DFT results

At the PET-OMAD-S (machine-learned potential) level, Si3Sn2 (Imm2) shows a conventional cell volume of 505.6 Å³, a number of atoms in the cell of 20 and a volume per atom of 25.28 Å³.
According to r2SCAN meta-GGA, InOScY2 (P4/mmm) has a conventional cell volume of 102.1 Å³ and a number of atoms in the cell of 5.
According to WC, half-Heusler ScNiBi (F-43m) has a conventional cell volume of 234.8 Å³, a number of formula units Z of 4 and a volume per atom of 19.56 Å³.
At the r2SCAN meta-GGA level, CaMg2S3 (Immm) shows a conventional cell volume (Z = 2) of 233.9 Å³.
At the r2SCAN meta-GGA level, PtRh5Te8 (F-43m) shows a conventional cell volume (Z = 4) of 1336 Å³.
According to r2SCAN meta-GGA, F6MoNa (Fm-3m) has a conventional cell volume (Z = 4) of 574.4 Å³ and a volume per atom of 17.95 Å³.
According to r2SCAN+rVV10, CN3Nb2Ti2 (P4mm) has a conventional cell volume of 81.97 Å³ and a number of atoms in the cell of 8.
At the MACE-MPA-0 (machine-learned potential) level, C15 Ni2Zr shows a conventional cell volume of 335.7 Å³ and a number of formula units Z of 8.
According to SevenNet-l3i5 (machine-learned potential), GeLaNbO6 (P-31c) has a conventional cell volume of 245.0 Å³ and a number of atoms in the cell of 18.
According to r2SCAN meta-GGA, Ba4Ga4Se12Sn (P-421c) has a conventional cell volume (42 atoms) of 1241 Å³.
According to PET-OMAD-S (machine-learned potential), RbSTl (R3m) has a conventional cell volume (hexagonal axes, 9 atoms) of 297.6 Å³.
At the DFT (PBEsol) level, Ge3Si3TiW2 (Cm) shows a conventional cell volume of 257.4 Å³ and a number of formula units Z of 2.